DFT results

According to r2SCAN, MnRh4Ga5 (space group P4/mmm) has an energy above the convex hull of 38 meV atom⁻¹, an atomisation energy per atom of 4.53 eV atom⁻¹, a density of states at the Fermi energy of 0.29 per eV per atom, a γ_bare of 6.9 mJ/(mol K²) and a ρ_calc of 9.92 g/cm³.